Simulation summary

## trigonal KLiCdS2 (space group No. 156)
r2SCAN meta-GGA results
mass density: 3.172 g/cm^3
average nearest-neighbor distance: 2.643 Å
unit-cell edge length a: 4.193 Å
c lattice constant: 7.651 Å
average nearest-neighbor distance at the 18-coordinate K site: 3.715 Å

## monoclinic As2P (space group No. 12)
r2SCAN+rVV10 results
G: 15.6 GPa
Young's modulus of elasticity: 38.3 GPa
transverse contraction ratio: 0.23
mass density: 3.90 g/cm^3
K: 16.0 GPa
universal elastic anisotropy index: 6.9

## orthorhombic C7H14Br2O3 (space group No. 31)
HSE06 hybrid DFT results
theoretical bandgap: 5.68 eV

## rhombohedral Sr6Cr9O2S22 (space group No. 148)
r2SCAN meta-GGA results
logarithmic derivative of the magnetic moment with respect to volume: 0.29
K: 48.0 GPa